r2SCAN+rVV10 predicts that C14H18N12NiO8 (space group #2) has an energy above hull of 232 meV/atom, a cohesive energy of 4.76 eV/atom and a density of 1.78 g/cm³. r2SCAN+U gives Ba2CoF6 (space group #64) an energy above hull of 30 meV/atom and a density of 4.92 g/cm³. r2SCAN+rVV10 predicts that Rb3AcBr6 (space group #14) has an energy above hull of 60 meV/atom, a cohesive energy of 3.64 eV/atom, a density of 3.92 g/cm³ and a formation energy with spin-orbit coupling of -2.114 eV/atom. DFT-r2SCAN predicts that CaEu(CN2)Cl2 (space group #8) has an energy above hull of 6 meV/atom, a cohesive energy of 5.20 eV/atom and a density of 3.70 g/cm³.